{"compound": "BeS2SeZn2", "space_group": "P3m1, no. 156", "method": "GGA-PBEsol", "cell volume (Z = 1) [Å³]": 111.0}
{"compound": "ZnGaAsTe", "space_group": "Pmn21", "method": "r2SCAN+rVV10", "cell volume (8 atoms) [Å³]": 201.3, "volume per atom [Å³]": 25.16}
{"compound": "ordered CdSe0.25S0.75", "space_group": "Amm2, no. 38", "method": "GGA-PBEsol", "cell volume [Å³]": 410.2, "number of atoms in the cell": 16}
{"compound": "CoGePtSi", "space_group": "Pm, no. 6", "method": "PET-OMat-S (machine-learned potential)", "cell volume [Å³]": 115.0, "number of atoms in the cell": 8}
{"compound": "tin titanium tantalum oxide (Sn2TiTaO6)", "space_group": "Pmm2, no. 25", "method": "optB88-vdW", "cell volume [Å³]": 131.2, "number of atoms in the cell": 10}
{"compound": "ScZr2Ag", "space_group": "Cm", "method": "r²SCAN", "cell volume (Z = 2) [Å³]": 173.6}
{"compound": "Hg2S6TeZn5", "space_group": "R3m, no. 160", "method": "DFT-LDA", "cell volume (hexagonal axes) [Å³]": 913.2, "number of atoms in the cell": 42}
{"compound": "B2CaSe6Y", "space_group": "R-3, no. 148", "method": "SevenNet-0 (machine-learned potential)", "cell volume (hexagonal axes) [Å³]": 807.1, "number of atoms in the cell": 30}